At the EAM (force field) level, TiTa4W5 in P4/mmm shows a bulk elastic modulus of 233 GPa.
According to r2SCAN, Ir2CoZr in P4/mmm, tetragonal has a bulk elastic modulus of 226 GPa.
At the HSE06+D3(BJ) level, MgSb2F8 in C2/m shows a bulk elastic modulus of 39 GPa.
According to PBEsol, Li2ScYSe4 in P2/m has a bulk elastic modulus of 48 GPa.
According to r2SCAN, In2Pd5Y in I4/mmm, tetragonal has a bulk elastic modulus of 134 GPa.
At the r2SCAN level, Zn4Sr5Ba in P4/mmm, tetragonal shows a bulk elastic modulus of 20 GPa.
At the r²SCAN+rVV10 level, Mg4Ag3Ca3F17 in Pmc2_1, orthorhombic shows a bulk elastic modulus of 72 GPa.
According to r2SCAN, Cu6LaSi2 in P4/mmm, tetragonal has a bulk elastic modulus of 124 GPa.